Calculated properties

Within r²SCAN+rVV10, vacancy-ordered double perovskite Cs2ZrI6 is found to have a total spin moment of 0.00 μB/formula unit.
VW3S7Te (P3m1) was studied in LDA, where its total spin moment per formula unit equals 0.48 μB.
Within r²SCAN+rVV10, Cs2NaGaI6 (Fm-3m) is found to have a net moment of 0.00 μB/formula unit.
Within r²SCAN+rVV10, NaBiO2 (C2/c) is found to have a net moment per formula unit of 0.00 μB.
Within r²SCAN, BeCr2O4 (Pnma) (remark: other calculations of this phase find no net moment) is found to have a magnetic moment of 6.00 μB per formula unit.
Within HSE06, Li23AgNb8O32 (Cm) is found to have a net magnetisation per formula unit of 0.00 μB.
Within HSE06, Li4P2O7 (P-1) is found to have a total magnetic moment of 0.00 μB per formula unit.
Cs3Sc2Te4 (P-3m1) was studied in r²SCAN+rVV10, where its net moment equals 0.00 μB/formula unit.
Within PBE, Ag4Zr3O8 (R-3m) is found to have a net magnetic moment of 0.00 μB per formula unit.
Cu7Rh2O8 (C2/m) was studied in r²SCAN, where its magnetic moment per formula unit equals 0.00 μB.
Au2BrCl (I41md) was studied in r²SCAN+D4, where its net moment equals 0.00 μB/formula unit.
KNb2O5 (Cmmm) was studied in r²SCAN, where its net magnetisation per formula unit equals 0.00 μB.